monoclinic Co(IO₃)₂·4H₂O in P2₁/c by r²SCAN+rVV10 => distance to the convex hull 10 meV per atom, cohesive energy 3.48 eV/atom, D_calc 3.71 g/cm³, formation energy with SOC -0.854 eV/atom; vs observed: density = 3.46 g/cm³; Co(IO3)2(H2O)4 (phase not stated): formation enthalpy = -1682 kJ/mol (298 K)